Computed values

With r2SCAN+rVV10, we obtain for La2CdS2I4 (R-3m) a unit cell volume (hexagonal axes) of 969.3 Å³ and a number of atoms in the cell of 27. With SevenNet-0 (machine-learned potential), we obtain for RuNbO4 (P-42_1m) a unit cell volume of 139.7 Å³ and a number of atoms in the cell of 12. Calculations on Sc3As2Se (Immm) with DFT (r2SCAN) yield a unit cell volume of 245.3 Å³, a number of formula units Z of 2 and a volume per atom of 20.44 Å³. With r2SCAN+rVV10, we obtain for Rb3LiBe4As4 (Cm) a unit cell volume (24 atoms) of 593.8 Å³ and a volume per atom of 24.74 Å³. Calculations on Ba2TiPbO6 (P4/mmm) with DFT (r2SCAN) yield a unit cell volume of 142.5 Å³ and a number of formula units Z of 1. With hybrid DFT (HSE06), we obtain for K2FeIO6 (R-3m) a unit cell volume (hexagonal axes) of 801.0 Å³, a number of atoms in the cell of 60 and a volume per atom of 13.35 Å³. Calculations on NaLiBr2 (P4/mmm) with DFT-PBEsol yield a unit cell volume of 92.87 Å³, a number of formula units Z of 1 and a volume per atom of 23.22 Å³. With DFT (r2SCAN), we obtain for Ti5Pb3O (P6_3/mcm) a unit cell volume of 315.7 Å³ and a number of formula units Z of 2. Calculations on Sn4S7Se (Cm) with PBE+D3(BJ) yield a unit cell volume (24 atoms) of 550.3 Å³. Calculations on K2PaNp2Se6 (C2/m) with r2SCAN+rVV10 yield a unit cell volume (Z = 2) of 716.1 Å³. With PBE+D3(BJ), we obtain for ZnSn3O4 (I4mm) a unit cell volume of 272.7 Å³ and a number of formula units Z of 2. With DFT-PBE, we obtain for Sr3MgSi8 (R32) a unit cell volume (hexagonal axes) of 812.6 Å³ and a number of atoms in the cell of 36. With DFT-PBEsol, we obtain for HfZr2Fe (Cmc2_1) a unit cell volume (Z = 4) of 303.8 Å³. Calculations on V2WMo (Fm-3m) with optB86b-vdW yield a unit cell volume of 228.7 Å³, a number of formula units Z of 4 and a volume per atom of 14.30 Å³. Calculations on Li3Au (Fm-3m) with r2SCAN+rVV10 yield a unit cell volume (16 atoms) of 241.6 Å³ and a volume per atom of 15.10 Å³. Calculations on HfZrOsIn2 (I4mm) with DFT (r2SCAN) yield a unit cell volume (Z = 2) of 208.3 Å³ and a volume per atom of 20.83 Å³. With DFT (r2SCAN), we obtain for YMg3Pd (P2_1/m) a unit cell volume (10 atoms) of 223.2 Å³. With hybrid DFT (HSE06), we obtain for BaTe3O9 (P2_1/m) a unit cell volume of 418.9 Å³ and a number of atoms in the cell of 26. With DFT-PBEsol, we obtain for LiCu2Zn (Fm-3m) a unit cell volume of 191.7 Å³ and a number of formula units Z of 4. Calculations on Ti2ZnN2 (P4mm) with DFT-PBE yield a unit cell volume of 76.00 Å³, a number of atoms in the cell of 5 and a volume per atom of 15.20 Å³. With DFT (r2SCAN), we obtain for AuCrO2 (C2/m) a unit cell volume of 95.61 Å³, a number of formula units Z of 2 and a volume per atom of 11.95 Å³. With DFT-PBEsol, we obtain for CaCo4In6 (I-42m) a unit cell volume (Z = 2) of 416.3 Å³ and a volume per atom of 18.92 Å³. Calculations on zirconium diselenide (P2_1/m) with PET-OMAD-S (machine-learned potential) yield a unit cell volume (Z = 2) of 134.0 Å³. Calculations on Cu2ZnHfTe4 (P-42m) with r2SCAN+rVV10 yield a unit cell volume of 218.1 Å³ and a number of formula units Z of 1. Calculations on RbLa2Ti2NbO10 (P4mm) with DFT (r2SCAN) yield a unit cell volume (Z = 1) of 227.0 Å³. Calculations on CoRuCu16 (C2/m) with DFT-PBEsol yield a unit cell volume (36 atoms) of 411.6 Å³. Calculations on CsZn2BO3Cl2 (R32) with PBEsol+D3 yield a unit cell volume (hexagonal axes) of 594.1 Å³, a number of formula units Z of 3 and a volume per atom of 22.00 Å³. With SevenNet-0 (machine-learned potential), we obtain for SnSiGe2O8 (P-1) a unit cell volume (12 atoms) of 119.5 Å³. Calculations on Ca3EuZr4O12 (Pm) with DFT (r2SCAN) yield a unit cell volume of 262.0 Å³ and a number of formula units Z of 1. Calculations on BaAg2SiSe2Te2 (C2) with hybrid DFT (HSE06) yield a unit cell volume of 473.8 Å³, a number of formula units Z of 2 and a volume per atom of 29.61 Å³. Calculations on W3C2 (Cmcm) with DFT-PBEsol yield a unit cell volume (Z = 4) of 225.6 Å³. With DFT-PBE, we obtain for BaSnSTe (Pmm2) a unit cell volume of 286.7 Å³ and a number of atoms in the cell of 8.